Simulation summary

gold gallium chloride AuGaCl₄ in C2/m / rev-vdW-DF2 / cell volume: 681.8 Å³ / number of formula units Z: 4
LaSb in P4/mmm / PET-OMat-S (machine-learned potential) / conventional cell volume: 62.50 Å³ / number of atoms in the cell: 2 / volume per atom: 31.25 Å³
lanthanum gallium iron oxide La₄Ga₃FeO₁₂ in P1̄ / PET-OMat-S (machine-learned potential) / unit cell volume: 247.0 Å³ / number of atoms in the cell: 20
ilmenite NaBiO₃ / SCAN / volume of the conventional unit cell (hexagonal axes, Z = 6): 425.4 Å³